Calculated properties

[r2SCAN + spin-orbit coupling] monoclinic AuAgS [P2_1/m, monoclinic] (remark: The undoped crystal's own electrons and holes change the coefficient by 10 μV/K or more up to 10¹⁸ per cm³ at 600 K and up to 10¹⁹ at 900 K, and the second set's often at heavier doping and lower temperature too. Those values, of which some even have their sign reversed, hang on the gap, and on giving electrons and holes the same relaxation time. r2SCAN usually makes a gap too narrow. HSE06 gives these bands a gap of 0.75 eV): intrinsic Seebeck coefficient at 300 K = -223 uV/K, intrinsic Seebeck coefficient at 600 K = -134 uV/K, intrinsic Seebeck coefficient at 900 K = -100 uV/K
[r2SCAN + spin-orbit coupling] trigonal ScAgS2 [P-3m1, trigonal] (remark: The undoped crystal's own electrons and holes change the coefficient by 10 μV/K or more up to 10¹⁸ per cm³ at 900 K, and the second set's often at heavier doping and lower temperature too. Those values hang on the gap, and on giving electrons and holes the same relaxation time. r2SCAN usually makes a gap too narrow. HSE06 gives these bands a gap of 1.91 eV): intrinsic Seebeck coefficient at 900 K = 146 uV/K
[HSE06 + spin-orbit coupling] omeiite (OsAs2) [Pnnm]: Seebeck coefficient Sa of the undoped material at 600 K = -180 uV/K, Seebeck coefficient Sa of the undoped material at 900 K = -149 uV/K, intrinsic b-axis thermopower at 600 K = -164 uV/K, intrinsic b-axis thermopower at 900 K = -160 uV/K, Sc (undoped, 600 K) = -404 uV/K, Sc (undoped, 900 K) = -355 uV/K
[HSE06 + spin-orbit coupling] tetragonal LuB2C2 [P4/mbm, tetragonal]: intrinsic Seebeck coefficient at 300 K = -4 uV/K, intrinsic Seebeck coefficient at 600 K = -8 uV/K, intrinsic Seebeck coefficient at 900 K = -10 uV/K
[r2SCAN + spin-orbit coupling] LaMgGa [P-62m] (remark: The undoped crystal's own electrons and holes change the coefficient by 10 μV/K or more up to 10²⁰ per cm³ at 300 K, up to 10²¹ at 600 K and up to 10²¹ at 900 K, and the second set's often at heavier doping and lower temperature too. Those values, of which some even have their sign reversed, hang on the overlap, and on giving electrons and holes the same relaxation time. r2SCAN can close a real gap. HSE06 gives these bands no gap): Seebeck coefficient Sa of the undoped material at 300 K = 0 uV/K, Seebeck coefficient Sa of the undoped material at 600 K = -5 uV/K, Seebeck coefficient Sa of the undoped material at 900 K = -13 uV/K, Sc (undoped, 300 K) = -48 uV/K, Sc (undoped, 600 K) = -32 uV/K, Sc (undoped, 900 K) = -5 uV/K
[HSE06 + spin-orbit coupling] marcasite-type osmium ditelluride: intrinsic Seebeck coefficient at 600 K = -77 uV/K, intrinsic Seebeck coefficient at 900 K = -90 uV/K
[r2SCAN + spin-orbit coupling] hexagonal SnHgYb [P6_3mc, hexagonal] (remark: The undoped crystal's own electrons and holes change the coefficient by 10 μV/K or more up to 10²¹ per cm³ at 300 K, up to 10²¹ at 600 K and up to 10²¹ at 900 K, and the second set's often at heavier doping and lower temperature too. Those values, of which some even have their sign reversed, hang on the overlap, and on giving electrons and holes the same relaxation time. r2SCAN can close a real gap): intrinsic Seebeck coefficient at 300 K = -53 uV/K, intrinsic Seebeck coefficient at 600 K = -70 uV/K, intrinsic Seebeck coefficient at 900 K = -75 uV/K
[r2SCAN + spin-orbit coupling] KC3O3 [Fddd] (remark: The undoped crystal's own electrons and holes change the coefficient by 10 μV/K or more up to 10¹⁸ per cm³ at 900 K, and the second set's often at heavier doping and lower temperature too. Those values hang on the gap, and on giving electrons and holes the same relaxation time. r2SCAN usually makes a gap too narrow. HSE06 gives these bands a gap of 1.79 eV; The holes are so heavy that they may hop rather than move in bands, which the calculation assumes): Seebeck coefficient Sa of the undoped material at 900 K = 136 uV/K, intrinsic b-axis thermopower at 900 K = 43 uV/K, Sc (undoped, 900 K) = -105 uV/K
[r2SCAN + spin-orbit coupling] monoclinic ordered CuGaSe0.5S1.5 [C2, monoclinic] (remark: The undoped crystal's own electrons and holes change the coefficient by 10 μV/K or more up to 10¹⁸ per cm³ at 900 K, and the second set's often at heavier doping and lower temperature too. Those values hang on the gap, and on giving electrons and holes the same relaxation time. r2SCAN usually makes a gap too narrow. HSE06 gives these bands a gap of 1.93 eV): intrinsic thermopower along the most conductive direction at 600 K = -515 uV/K, intrinsic thermopower along the most conductive direction at 900 K = -376 uV/K, intrinsic S at T = 600 K along the principal axis with the second-largest σ = -649 uV/K, intrinsic S at T = 900 K along the principal axis with the second-largest σ = -428 uV/K, Seebeck coefficient α without doping (third most conductive axis, T = 600 K) = -732 uV/K, Seebeck coefficient α without doping (third most conductive axis, T = 900 K) = -461 uV/K
[HSE06 + spin-orbit coupling] half-Heusler GaLiSi: intrinsic Seebeck coefficient at 300 K = 178 uV/K, intrinsic Seebeck coefficient at 600 K = 128 uV/K, intrinsic Seebeck coefficient at 900 K = 104 uV/K
[r2SCAN + spin-orbit coupling] YPS [Pnma] (remark: The undoped crystal's own electrons and holes change the coefficient by 10 μV/K or more up to 10¹⁹ per cm³ at 600 K and up to 10²⁰ at 900 K, and the second set's often at heavier doping and lower temperature too. Those values, of which some even have their sign reversed, hang on the gap, and on giving electrons and holes the same relaxation time. r2SCAN usually makes a gap too narrow. HSE06 gives these bands a gap of 0.89 eV): Seebeck coefficient Sa of the undoped material at 300 K = -759 uV/K, Seebeck coefficient Sa of the undoped material at 600 K = -443 uV/K, Seebeck coefficient Sa of the undoped material at 900 K = -331 uV/K, intrinsic b-axis thermopower at 300 K = -285 uV/K, intrinsic b-axis thermopower at 600 K = -143 uV/K, intrinsic b-axis thermopower at 900 K = -95 uV/K
[HSE06 + spin-orbit coupling] trigonal ordered Sr0.5Ca0.5MgSn [P3m1, trigonal]: Seebeck coefficient Sa of the undoped material at 300 K = -38 uV/K, Seebeck coefficient Sa of the undoped material at 600 K = -64 uV/K, Seebeck coefficient Sa of the undoped material at 900 K = -80 uV/K, Sc (undoped, 300 K) = 10 uV/K, Sc (undoped, 600 K) = 21 uV/K, Sc (undoped, 900 K) = 31 uV/K